Computed values

[DFT-r2SCAN] Al₂BaGa₆Sr (P4mm, #99): conventional cell volume = 219.9 Å³, number of atoms in the cell = 10
[GFN1-xTB (tight binding)] GePbSi₆ (Amm2, #38): unit cell volume = 392.6 Å³, number of formula units Z = 2
[DFT-r2SCAN] AgGaSTe (I2₁2₁2₁, #24): unit cell volume (Z = 4) = 411.0 Å³
[DFT-PBEsol] Mo2Co (I4/mcm): unit-cell volume (Z = 4) = 163.2 Å³, volume per atom = 13.60 Å³
[SevenNet-l3i5 (machine-learned potential)] HfO₈Ti₂Zr (Cm, #8): cell volume = 326.8 Å³, number of atoms in the cell = 24
[HISS] Ag₂S₃Si (Cc, #9): cell volume = 512.4 Å³, number of formula units Z = 4
[r2SCAN+rVV10] Br₄LiTlZn (P2₁/m, #11): unit cell volume = 399.0 Å³, number of atoms in the cell = 14, volume per atom = 28.50 Å³
[DFT-r2SCAN] ordered Mg₀.₂₅Zn₀.₇₅O (Pm3̄m, #221): unit cell volume = 77.24 Å³, number of atoms in the cell = 8
[r2SCAN+D3(BJ)] MoNbSe₆W (Cm, #8): unit-cell volume (Z = 2) = 374.9 Å³
[DFT-r2SCAN] Cd₂MgS₂Se (Cm, #8): cell volume V (12 atoms) = 306.9 Å³
[DFT-r2SCAN] AgPt₃Sb₄Yb₄ (P4̄3m, #215): volume of the conventional unit cell = 288.9 Å³, number of formula units Z = 1
[DFT-r2SCAN] Hf₆InSb (Pm3̄, #200): unit cell volume (8 atoms) = 172.3 Å³